Compound & Symmetry & System & Method & Remark & Result \\
\hline
Li$_{5}$MoBr$_{8}$ & Cmmm, #65 & - & r²SCAN+U & - & mean Mo spin moment together with the spin it induces in its surroundings 3 μB \\
Ca2ZrPd9 & P4/mmm & - & r²SCAN & - & ε$_{2}$ at 3 eV excluding the intraband (Drude) term 13; ε$_{2}$ at 5 eV excluding the intraband (Drude) term 7.1 \\
Se in place of Ge at the interface of NiGe(010) on Ge(001) & - & 1.55×10¹⁴ per cm² & r²SCAN & an idealized interface; this method failed its lab check & substitutional impurity energy on the germanium site in the second atomic plane of NiGe, referenced to the principal interface site 0.17 eV; relative energy (Ge site in bulk-like NiGe vs. main interface site) 0.62 eV \\
Sc$_{4}$RhZn$_{2}$Al & R$\bar{3}$m, #166 & - & r²SCAN & - & spectral width of the indefinite-permittivity range 0.00 eV; avg. Im ε$_{inter}$ for λ from 800 to 2500 nm 32 \\
Sc2PtAg & P4/mmm & - & r²SCAN & - & Fermi-level DOS projected onto Sc 3d orbitals (per eV per Sc atom) 0.75; Fermi-level DOS projected onto Pt 5d orbitals (per eV per Pt atom) 0.22; Fermi-level DOS projected onto Ag 4d orbitals (per eV per Ag atom) 0.077 \\
Na$_{2}$InO$_{2}$F & Pmmn, #59 & - & r²SCAN & - & E above hull 27 meV per atom; E$_{coh}$ per atom 4.06 eV atom⁻¹; D$_{calc}$ 4.79 g/cm³ \\
Rb$_{2}$BaCr$_{2}$O$_{8}$ & R$\bar{3}$m, #166 & - & r²SCAN & - & electric field gradient V$_{zz}$ at Rb -2.29 ×10²¹ V/m²; η$_{Q}$(Rb) 0.00; magnitude of e²qQ/h at the Rb site 7.41 MHz; highest pure quadrupole resonance frequency of rubidium 3.70 MHz; electric field gradient V$_{zz}$ at Ba -18.6 ×10²¹ V/m²; η$_{Q}$(Ba) 0.00 \\
MgCr$_{5}$S$_{8}$ & I$\bar{4}$m2, #119 & - & r²SCAN & - & calculated band-gap energy 0.26 eV \\
FeSi2 & Cmce & at 600 K & r²SCAN & - & frequency at 50% cumulative lattice thermal conductivity for 100 nm grains 163 cm⁻¹; frequency at 90% cumulative lattice thermal conductivity for 100 nm grains 328 cm⁻¹ \\
Li$_{3}$VSe$_{4}$ & Imm2, #44 & - & vdW-DF-cx & - & density of states N(E) averaged over approximately E$_{F}$ ± 0.4 eV 0.190 states/eV per atom; spin polarization near the Fermi level -13.88 %; maximum local spin moment 0.671 μB \\
Ru7SSi8 & P1 & close pair & mBEEF & doubtful: it includes the strain energy of another functional's geometry & binding energy E$_{b}$ of the defect pair (negative for attraction) -1.159 eV \\
In3GaF6 & Fmmm & electrons & r²SCAN + spin-orbit coupling & - & maximum S²σ/τ at 300 K 19 ×10¹⁰ W/(m K² s); maximum S²σ/τ at 600 K 49 ×10¹⁰ W/(m K² s); maximum S²σ/τ at 900 K 74 ×10¹⁰ W/(m K² s) \\
kawazulite (Bi$_{2}$Te$_{2}$Se) & - & +3% [1$\bar{1}$00] uniaxial strain & r²SCAN+D3(BJ) & - & min. optical phonon freq. at Γ (imag. as negative) 35.84 cm⁻¹ \\
Ti0.625V0.375O2 & Pbca & random alloy & r²SCAN & - & mean abs. μ$_{spin}$ in V spheres 0.75 μB \\
C$_{7}$H$_{9}$N$_{3}$O & P2$_{1}$/c, #14 & - & r²SCAN+rVV10 & - & m*$_{h}$,a 3.0 m_0; m$_{h}$* along b 3.5 m_0 \\
ordered Mg$_{0.5}$Zn$_{0.5}$O & Pna2$_{1}$, #33 & - & r²SCAN & signs depend on the cell's orientation & r33 (electronic contribution) -1.92 pm/V; r23 (electronic contribution) 0.61 pm/V; r13 (electronic contribution) 0.60 pm/V; r42 (electronic contribution) 0.59 pm/V; r51 (electronic contribution) 0.59 pm/V \\
La$_{4}$IrSi & P2$_{1}$/m, #11 & - & r²SCAN & - & average Bader volume of La 27.8 Å³; average Bader volume of Ir 35.4 Å³; average Bader volume of Si 36.2 Å³ \\
Fe$_{2}$AlB$_{2}$ MAB phase & - & - & r²SCAN & - & percent change in lattice parameter a per 1% change in volume 0.30; axial strain ε$_{b}$ (%) at a volume strain of 1% 0.35; axial strain ε$_{c}$ (%) at a volume strain of 1% 0.35 \\
Rb$_{3}$Y(IO$_{3}$)$_{6}$ & P$\bar{1}$, #2 & - & r²SCAN & - & Rb 4p orbital occupancy per atom 6.0; occupied Rb 4p band centre relative to the VBM -8.51 eV; Y 4d orbital occupancy per atom 1.2; occupied Y 4d band centre relative to the VBM -3.25 eV; I 5p orbital occupancy per atom 2.2; occupied I 5p band centre relative to the VBM -5.00 eV \\
Cd2HgZnSe4 & Cm & +0.8% biaxial strain in the (001) plane & HSE06 & - & calculated band-gap energy 1.09 eV \\
Bi$_{3}$ReO$_{8}$ & I2$_{1}$3, #199 & - & r²SCAN & - & average QTAIM charge of Bi 1.97 e; average QTAIM charge of Re 2.93 e; average QTAIM charge of O -1.10 e \\
TlCu$_{6}$O$_{8}$I & Fm$\bar{3}$m, #225 & - & r²SCAN & - & reflectivity at 450 nm 26 %; reflectivity at 550 nm 34 %; reflectivity at 633 nm 31 %; reflectivity at 650 nm 31 % \\
TaCu$_{2}$SmSr$_{2}$O$_{8}$ & P4/mmm & - & r²SCAN+U & - & mean atomic volume 12.7 A^3/atom \\
Cu$_{2}$(SeO$_{3}$)$_{2}$·H$_{2}$O & P2$_{1}$/c, #14 & - & r²SCAN & - & Pugh ratio (K/G) 1.90; longitudinal sound velocity 4.25 km s⁻¹; transverse elastic wave velocity v$_{t}$ 2.36 km s⁻¹; Debye velocity 2.63 km s⁻¹; Debye temperature (Θ$_{D}$) 343 K; glass limit of κ$_{lat}$ 0.96 W/m·K \\
Ba$_{3}$MgGe$_{2}$ & Ibam, #72 & - & r²SCAN & - & average QTAIM charge of Ba 1.09 e; average QTAIM charge of Mg 1.40 e; average QTAIM charge of Ge -2.34 e \\
Tl2ScPuSe4 & P2/m & - & r²SCAN+rVV10 & - & energy offset ΔE to the next same-spin valence band 0.00 eV \\
Ag$_{2}$MgGeO$_{4}$ & I$\bar{4}$, #82 & Ag-on-Mg antisite defect (Ag$_{\mathrm{Mg}}$) & HSE06 & - & charge-state transition level (0/1−) referenced to the VBM 1.21 eV; charge-state transition level (0/1−) under the CBM 0.77 eV \\
YAgHg$_{2}$F$_{8}$ & I422, #97 & - & r²SCAN + spin-orbit coupling & - & VB spin splitting 0.00 meV; spin-orbit-induced spin splitting in the conduction band 0.00 meV \\
amorphous germanium-arsenic-antimony-tellurium (24 at.% Ge, 14 at.% As, 6 at.% Sb and 56 at.% Te) & - & - & r²SCAN with HSE06's shift & a learned potential made the glass; this method failed a lab check: Tauc gap, between like materials & calculated Tauc band gap 0.661 eV \\
Ba$_{2}$SmMoO$_{6}$ & C2/m, #12 & - & r²SCAN+U & 4f moments left out & largest site-resolved magnetic moment 0.52 μB; magnetization 0.00 T; FM stabilisation energy against the most favourable competing order -14 meV per magnetic atom \\
half-Heusler TiNiSb & - & - & r²SCAN & - & N(E$_{F}$) 0.73 per eV per atom \\
Mg$_{2}$Au$_{3}$Sn & P4/mmm, #123 & - & r²SCAN & - & ρλ product along the least favorable axis 18.9 ×10⁻¹⁶ Ω m² \\